compound & space group & system & method & migration energy for three-dimensional diffusion [eV] \\
\hline
TiMoAl6 & P4/mmm & Al migration by the vacancy mechanism, path: the easiest that leads in all three directions & r2SCAN on a learned potential's paths & 2.21 \\
A15 Nb3Ir & - & vacancy-mediated Nb self-diffusion, path: the easiest that leads in all three directions & r2SCAN on a learned potential's paths & 2.30 \\
6H-ZnS & P63mc & S migration by the vacancy mechanism, charge: -2, path: the easiest that leads in all three directions & r2SCAN on a learned potential's paths & 1.85 \\
CaZrGeO5 & P-1 & Ca migration by the vacancy mechanism, charge: 2, path: the easiest that leads in all three directions & r2SCAN on a learned potential's paths & 2.94 \\
Cu6Sn5 & C2/c & Cu migration by the interstitial mechanism, path: the easiest that leads in all three directions & r2SCAN on a learned potential's paths & 1.45 \\
MAB phase Mn2AlB2 & Cmmm & vacancy-mediated B self-diffusion, path: the easiest that leads in all three directions & r2SCAN on a learned potential's paths & 3.96 \\
Ba2Bi2O5 & P21/c & vacancy-mediated Ba self-diffusion, ion charge: 2, path: the easiest that leads in all three directions & r2SCAN on a learned potential's paths & 5.65 \\
Na2MgAlF7 & Imma & Na migration by the vacancy mechanism, charge: 1, path: the easiest that leads in all three directions & r2SCAN on a learned potential's paths & 0.58 \\